DFT results

When Hf3PtN in Pnma, #62 is calculated with r2SCAN, the B_0 is 191 GPa.
We ran r²SCAN+rVV10 on the SrHfO3(001)–Ni(001) interface (remark: this method failed a lab check: a work of adhesion's change between two substrates) and found that its ideal work of separation (W_sep) is 1.79 J/m², its min(W_sep, 2γ_metal) is 1.79 J/m² and its θ_c is 113 degrees.
We ran r2SCAN on CsLaTe3O8 in P-1 and found that its energy above the convex hull is 0.0 meV/atom, its energy of cohesion is 4.43 eV per atom, its density is 5.40 g/cm³ and its ΔH_f (incl. SOC) is -1.795 eV per atom.
When Hf4SnC2P in P-6m2, #187 is calculated with r2SCAN, the plasma energy ħω_p is 3.30 eV, the root-mean-square Fermi velocity is 5.60 ×10⁵ m/s, the product of resistivity and mean free path is 26.4 ×10⁻¹⁶ Ω m², the min. plasma freq. is 1.80 eV, the ω_p,max is 3.83 eV and the resistivity–mean free path product along the best axis is 20.3 ×10⁻¹⁶ Ω m².
We ran r²SCAN with HSE06 band edges on O_i in calcite-type scandium borate and found that its E(1+/0) - E_VBM is 1.12 eV, its E_CBM - E(1+/0) is 5.18 eV, its E(0/2-) - E_VBM is 2.54 eV and its E_CBM - E(0/2-) is 3.76 eV.
We ran HSE06 on antiperovskite Co3PdN and found that its calculated bandgap is 0.00 eV.
We ran r2SCAN on Ba10CaLa in I4/mmm, #139 (-1% biaxial strain in the (100) plane) (remark: without LO-TO splitting) and found that its top zone-centre optical mode is 110 cm-1.
We ran r²SCAN shifted to the HSE06 gap on La2Zr2O5S2 in I4/mmm, #139 and found that its ordinary refractive index at 589 nm is 2.28 and its n_c(589 nm) is 2.26.
We ran r2SCAN on BaLa2Si6 in P6/mmm, #191 and found that its real permittivity ε′ at 633 nm is -9.1 and its imaginary part of the dielectric constant at a wavelength of 633 nm is 11.
When a neutral Ca vacancy (6-fold site) in Ca3Zn in Cmcm (24-atom cell) is calculated with r2SCAN, the mean radial shift ⟨Δr⟩ of the defect's first neighbours (negative if inward) is -0.087 angstrom and the largest host-atom relaxation distance is 0.146 angstrom.
We ran r2SCAN on Sc2HfNb3N6 in C2/m, #12 and found that its reflectivity at 450 nm is 59 %, its reflectivity at 550 nm is 70 %, its reflectivity at 633 nm is 70 % and its reflectivity at 650 nm is 70 %.
We ran a learned potential, on a structure that the potential relaxed and DFT didn't on Li3WO5H in P1, #1 and found that its MLIP-relaxed volume (no DFT relaxation) is 9.33 Å3/atom, its energy of formation ΔE_f from a machine-learned interatomic potential at the geometry optimized with that potential rather than DFT is -2.169 eV per atom and its machine-learned force field energy above the hull of competing phases (MLFF-optimised geometry, not optimised by DFT) is 51 meV/atom.
When PdCu2Zn2 in Immm, #71 is calculated with r2SCAN, the electric field gradient (EFG) V_zz at palladium nuclei is -8.26 ×10²¹ V/m², the EFG asymmetry parameter η at the Pd site is 0.31, the Pd NQCC (absolute value) is 132 MHz, the highest pure quadrupole resonance frequency of palladium is 38.8 MHz, the electric field gradient (EFG) V_zz at copper nuclei is 0.81 ×10²¹ V/m² and the EFG asymmetry parameter η at the Cu site is 0.13.
When Cr2ZrSbO8 in Cmmm, #65 is calculated with r²SCAN+U, the product of resistivity and electron mean free path along the least favourable axis is 63.4 ×10⁻¹⁶ Ω m² and the current spin polarisation P is 100 %.
We ran r²SCAN with spin–orbit coupling on holes in AuGaO2 in R-3m (remark: The undoped crystal's own electrons and holes change the coefficient by 10 μV/K or more up to 10¹⁸ per cm³ at 300 K, up to 10²⁰ at 600 K and up to 10²⁰ at 900 K, and the second set's often at heavier doping and lower temperature too. Those values hang on the gap, and on giving electrons and holes the same relaxation time. r2SCAN usually makes a gap too narrow. HSE06 gives these bands a gap of 0.94 eV) and found that its thermopower at 300 K for a doping level of 1e+18 cm⁻³ is 365 μV K⁻¹, its thermopower at 300 K for a doping level of 1e+19 cm⁻³ is 373 μV K⁻¹, its thermopower at 300 K for a doping level of 1e+20 cm⁻³ is 192 μV K⁻¹ and its thermopower at 300 K for a doping level of 1e+21 cm⁻³ is 69 μV K⁻¹.
We ran r2SCAN on Ta2FeCoRh2Zn2 in P-4m2, #115 and found that its electric field gradient (EFG) V_zz at tantalum nuclei is 1.79 ×10²¹ V/m², its EFG asymmetry parameter η at the Ta site is 0.82, its Ta NQCC (absolute value) is 137 MHz, its highest pure quadrupole resonance frequency of tantalum is 27.2 MHz, its electric field gradient (EFG) V_zz at iron nuclei is -1.39 ×10²¹ V/m² and its EFG asymmetry parameter η at the Fe site is 0.00.
When CuGaBr4 in P-42c, #112 is calculated with r²SCAN+rVV10 shifted to the HSE06 gap, the refractive index in the long-wavelength limit is 1.95, the ion-clamped dielectric constant is 3.79, the real part of the complex refractive index at 589 nm is 2.00, the birefringence in the long-wavelength limit is 0.025, the Δn at 589 nm is 0.036 and the Abbe number is 21.
When C4H20I8N2O4Sb2 in P21/c is calculated with r²SCAN+rVV10 shifted to the HSE06 gap, the calculated offset of the absorption onset above the band gap is 0.04 eV, the direct absorption edge (α = 10 μm⁻¹) is 2.83 eV, the direct optical absorption coefficient α at λ = 589 nm is 0.00 per μm and the ideal solar conversion efficiency of a 0.5 micron thick PV cell without phonon-assisted absorption is 9.7 %.
We ran r²SCAN+rVV10 on metaarsenic acid in P2_1/c, #14 and found that its electric field gradient (EFG) V_zz at hydrogen nuclei is 3.31 ×10²¹ V/m², its EFG asymmetry parameter η at the H site is 0.11, its H NQCC (absolute value) is 0.229 MHz, its highest pure quadrupole resonance frequency of hydrogen is 0.178 MHz, its electric field gradient (EFG) V_zz at arsenic nuclei is 7.91 ×10²¹ V/m² and its EFG asymmetry parameter η at the As site is 0.51.
We ran r2SCAN on CaAgGa3 in I-4m2 (on the lattice of CaMgGa3) and found that its average nearest-neighbor distance is 2.728 angstrom and its average distance from the Ag site to its 8 nearest neighbors is 2.828 angstrom.
When Ca2Ru2O7 in Ima2, #46 is calculated with r²SCAN and HSE06, the largest ω_LO among the polar modes is 820 cm-1.
We ran r²SCAN+rVV10 with HSE06 band edges on HoNiSb(100) covered by ZrIr3(100) (remark: this method failed a lab check: a barrier's change between two metals on one substrate; 4f levels left out) and found that its electron barrier height is 0.33 eV and its hole barrier height is 0.08 eV.
When the Pd(110)/MoS2 monolayer junction is calculated with r²SCAN+rVV10 with HSE06 band edges (remark: this method failed a lab check: a barrier's change between two contacts, against spectra), the electron barrier height is 0.904 eV and the hole barrier height is 1.174 eV.
When Ge on P's site in beta-RuP4 in P-1 (site 2i at 0.21 0.7 0.88) is calculated with r²SCAN with HSE06 band edges, the unpaired electron count at charge 0 is 1 and the unpaired electron count at charge -1 is 0.00.